DFT results

crystal & theory & result \\
\hline
N-doped MoS2 (10^19.3 cm⁻³) grown at 800 °C with an anion share of 1 & VASP (PBEsol) & log10 p (cm^-3) 17.25; common logarithm of the solubility per cubic centimeter 14.94; dopant chemical potential relative to saturation 0.991 eV \\
GaP:C ([C] = 10^17 cm⁻³, growth temperature 950 °C, anion share 0) & our DFT code (r2SCAN) & log10 p (cm^-3) 16.98; acceptor energy level 0.0392 eV; common logarithm of the solubility per cubic centimeter 16.74; dopant chemical potential relative to saturation 0.0665 eV \\
GaSb doped to 10^20 cm⁻³ with zinc, grown at 700 °C in 10^−1 bar of hydrogen with the anion chemical potential a fraction 0.75 of the way from the anion-poor to the anion-rich limit, and subsequently annealed at 400 °C & HSE (33% exact exchange) defect energies in mass action & log10 p (cm^-3) 20.00; common logarithm of the solubility per cubic centimeter 20.56; dopant chemical potential relative to saturation -0.345 eV \\
900 °C-grown Si with 10^19.63/cm³ B doping & our DFT code (r2SCAN) & log10 p (cm^-3) 19.63; dopant chemical potential relative to saturation 0.00238 eV \\
Mg-doped InP (10^19.6 cm⁻³) grown at 600 °C with an anion share of 0.7 & VASP (PBEsol with hybrid band edges) & log10 p (cm^-3) 16.64; common logarithm of the solubility per cubic centimeter 17.33; dopant chemical potential relative to saturation 0.297 eV \\
Tl-doped SnS (10^20.4 cm⁻³) grown at 300 °C with an anion share of 1 & VASP (PBEsol with hybrid band edges) & log10 p (cm^-3) 20.40 \\
solid solution of 50% Si in Ge grown at 900 °C and containing 10^19.35 Ga dopant atoms per cm³ & our DFT code (r2SCAN) & log10 p (cm^-3) 19.35; dopant chemical potential relative to saturation -0.591 eV \\
Al-doped 4H-SiC (N_Al = 10^20.2 cm⁻³, T_growth = 1900 °C, anion share = 0.8) & VASP (PBEsol with hybrid band edges) & log10 p (cm^-3) 17.59; acceptor energy level 0.354 eV; compensating charge density (log10 of the value in cm⁻³) 18.32; dopant chemical potential relative to saturation 0.187 eV \\
Be-doped BAs (10^18.05 cm⁻³) grown at 900 °C with an anion share of 1 & our DFT code (r2SCAN) & log10 p (cm^-3) 17.90; acceptor energy level 0.0464 eV; common logarithm of the solubility per cubic centimeter 19.52; dopant chemical potential relative to saturation -0.618 eV \\
Na-doped SnSe (10^19.7 cm⁻³) grown at 475 °C with an anion share of 1 & VASP (PBEsol with hybrid band edges) & log10 p (cm^-3) 19.70; compensating charge density (log10 of the value in cm⁻³) 15.03; dopant chemical potential relative to saturation -0.102 eV \\
Cd-doped GaSe (10^17.75 cm⁻³) grown at 650 °C with an anion share of 1 & VASP (PBEsol with hybrid band edges) & log10 p (cm^-3) 16.61; acceptor energy level 0.177 eV; dopant chemical potential relative to saturation 0.313 eV \\
Nb-doped WSe2 (10^19.6 cm⁻³) grown at 1050 °C with an anion share of 0.7 & VASP (PBEsol with hybrid band edges) & log10 p (cm^-3) 18.76; acceptor energy level 0.139 eV; common logarithm of the solubility per cubic centimeter 20.82; dopant chemical potential relative to saturation -0.764 eV \\